tetragonal ScNbMoGa (space group P4mm, no. 99) (+1% biaxial strain in the (110) plane, other dimensions held) was studied in DFT-r2SCAN, where its lowest optical phonon at the zone centre (negative if imaginary) equals 109.4 cm⁻¹.
Within vdW-DF3-opt2, wolframite InTaO4 (space group P2/c, no. 13) is found to have a hole mass (harmonic mean over directions) of 2.050 m_e.
Within DFT-r2SCAN, orthorhombic Tl2P2S6 (space group Immm, no. 71) is found to have an energy above hull of 0.0 meV/atom, a cohesive energy of 3.29 eV/atom, a density of 4.30 g/cm³ and a formation energy with spin-orbit coupling of -0.387 eV/atom.
Within DFT-r2SCAN, a (210) slab of monoclinic Cu8Mg4Ge4SbTe15 (space group Cm, no. 8) is found to have a surface energy of 0.4 J/m2.
orthorhombic Ba3In2Ge2 (space group Immm, no. 71) was studied in DFT-r2SCAN, where its permittivity at 633 nm (ε1) equals 8.6 and its permittivity at 633 nm (ε2) equals 15.
Within DFT-r2SCAN, monoclinic Sr3ZnIn3 (space group C2/m, no. 12) is found to have a field gradient Vzz (Zn) of 3.96 ×10²¹ V/m², a field gradient's asymmetry (Zn) of 0.05, a quadrupole coupling size (Zn) of 11.7 MHz and a highest NQR line (Zn) of 3.50 MHz.
Within DFT-r2SCAN, orthorhombic HfTiAs2Te2 (space group Imm2, no. 44) is found to have an elastic constant (C44) of 68.1 GPa, an elastic constant (C55) of 92.4 GPa and an elastic constant (C66) of 56.0 GPa.
WC-type MoN (space group P-6m2, no. 187) was studied in DFT-HSE06, where its lowest optical phonon at the zone centre (negative if imaginary) equals 518.2 cm⁻¹.
Within DFT-r2SCAN, monoclinic Mn5Fe2 (space group C2/c, no. 15) (remark: metallic, and in good metals electrons carry most of the heat) is found to have a bulk over shear modulus of 2.27, a longitudinal sound speed of 4.60 km/s, a transverse sound speed of 2.42 km/s, a mean sound speed of 2.71 km/s, a Debye temperature of 340 K and a minimum lattice thermal conductivity of 0.94 W/(m K).
Y4P3Se (space group I4/mmm) was studied in DFT-r2SCAN, where its states at the Fermi level equals 0.20 per eV per atom.
Within DFT-PBEsol, triclinic Ag2CuPO4 (space group P1, no. 1) (+1.6% uniaxial strain along [001], other dimensions held) is found to have a calculated band gap of 0.4 eV.
Within DFT-HSE06, orthorhombic Y3NbO7 (space group C2221, no. 20) is found to have a calculated least direct gap of 4.66 eV and a calculated band gap with spin-orbit coupling of 4.41 eV.
Within r2SCAN with HSE06 band edges, a N antisite on the Si site (N_Si) in α-CaSiN2 (site 8c at 0.23 0.52 0.81) (remark: further charges may be stable) is found to have a zero phonon line (hole capture at charge -2) of 2.59 eV, a relaxation energy (hole capture at charge -2) of 1.01 eV, a mean phonon energy (hole capture at charge -2) of 78 meV, a classical barrier to nonradiative capture (hole capture at charge -2) of 0.62 eV, an emission peak if radiative (hole capture at charge -2) of 1.58 eV and an emission width at 300 K (hole capture at charge -2) of 0.70 eV.
Within DFT-r2SCAN, tetragonal NbFe9Al2 (space group P4/mmm, no. 123) is found to have an electrons per atom (filled shells, Nb 4d) of 4.4, a band centre from the Fermi level (filled shells, Nb 4d) of -3.23 eV, an electrons per atom (filled shells, Fe 3d) of 6.8, a band centre from the Fermi level (filled shells, Fe 3d) of -2.71 eV, an electrons per atom (filled shells, Al 3p) of 2.6 and a band centre from the Fermi level (filled shells, Al 3p) of -4.06 eV.
Within DFT-PBEsol, tetragonal LuTi2Ga4 (space group I4/mmm, no. 139) is found to have a volume of 17 Å³/atom.
orthorhombic CaNiOS (space group Cmc21, no. 36) was studied in MACE-MPA-0 (machine-learned potential), where its bulk modulus equals 62 GPa.
Holes in Na3VOS3 (space group Cmc21) was studied in HSE06 + SOC, where its Seebeck coefficient at 900 K (doping 1e+18 per cm³) equals 775 μV/K, its Seebeck coefficient at 900 K (doping 1e+19 per cm³) equals 576 μV/K, its Seebeck coefficient at 900 K (doping 1e+20 per cm³) equals 379 μV/K and its Seebeck coefficient at 900 K (doping 1e+21 per cm³) equals 188 μV/K.
Within EV93, a (010) slab of monoclinic AuNi3Sn3 (space group Cm, no. 8) (4.0 Å film) is found to have a work function of 4.0 eV.
Within r2SCAN+U+rVV10, triclinic NiH10As4O16 (space group P-1, no. 2) (remark: the magnetic order is undecided) is found to have a magnetisation of 0.07 T and a lead of parallel spins over the best other order of 0.0 meV per magnetic atom.
monoclinic SnNb2Te4 (space group P21/c, no. 14) was studied in DFT-HSE06, where its calculated least direct gap equals 0.21 eV.
The (110) surface of La3AlO6 (space group Cmc21) (ending in O over La and O) was studied in DFT-r2SCAN, where its filled surface states above valence top equals 0.23 eV, its empty surface states below conduction bottom equals 0.91 eV and its tensile surface stress averaged over directions equals 0.1 N/m.
tetragonal ZrRu3Al2 (space group P4/mmm, no. 123) was studied in DFT-r2SCAN, where its states at the Fermi level equals 0.61 per eV per atom.
Within AM05, orthorhombic Sr2Ni3 (space group Immm, no. 71) is found to have a volume of 19 Å³/atom.
trigonal NaAgNpCl6 (space group P-31c, no. 163) was studied in r2SCAN+rVV10, where its site moments (Np) equals 2.88 μB.